Within DFT (PBEsol), LaRu$_{2}$P$_{2}$ (space group I4/mmm, #139) is found to have a volume per atom of 17.1 Å3/atom. Within DFT (PBEsol), TiMo (space group Pm$\bar{3}$m, #221) is found to have a ΔE$_{f}$ of -0.05 eV/atom. Sr2MnO2Cl2 (space group I4/mmm) was studied in r2SCAN meta-GGA, where its magnetization M equals 0.00 μB/atom. Mg2Sb (space group P-3m1) was studied in HSE06 hybrid DFT, where its calculated E$_{g}$^dir equals 1.15 eV.